Simulation summary

| Formula | Symmetry | Theory | Result |
|---|---|---|---|
| cesium potassium sodium bromide Cs2K3NaBr6 | #12 | r2SCAN+rVV10 | unit cell volume (Z = 2) 902.4 Å³ |
| Ag3Cu3In2 intermetallic | #25 | PET-OMat-S (machine-learned potential) | cell volume V (8 atoms) 133.5 Å³ |
| Pt2Co2GeSi3 | #6 | PBEsol | unit-cell volume (8 atoms) 107.4 Å³ |
| RbPt2B2 | I4/mmm | r2SCAN | conventional cell volume (10 atoms) 198.2 Å³; volume per atom 19.82 Å³ |